Calculated properties

r2SCAN+rVV10 gives triclinic C18H20Cd2N10O12 [P-1] a unit cell volume (62 atoms) of 582.2 Å³. PET-OMat-S (machine-learned potential) predicts that trigonal Zr3NiIn2 [P-3m1] has a unit cell volume (Z = 1) of 123.1 Å³. MACE-MPA-0 (machine-learned potential) gives trigonal K2TeO3 [P-3] a unit cell volume of 253.5 Å³ and a number of formula units Z of 2. DFT-PBEsol gives HfTiSi2 [Pmn21] a unit cell volume of 125.4 Å³ and a number of formula units Z of 2.